With r2SCAN, we obtain for cubic Zn3MgSe4 [P-43m, #215] a max. EO coefficient rij of 2.26 pm/V, a largest product of the cubed refractive index and the Pockels coefficient of 31.5 pm/V, a max. EO figure of merit n³r/εr (εr parallel to the field) of 3.60 pm/V and a refraction index of 2.406.

Calculations on orthorhombic Ti2Zn2BaO7 [Imm2, #44] with r2SCAN yield a max. EO coefficient rij of 13.1 pm/V, a largest product of the cubed refractive index and the Pockels coefficient of 129 pm/V and a max. EO figure of merit n³r/εr (εr parallel to the field) of 5.10 pm/V.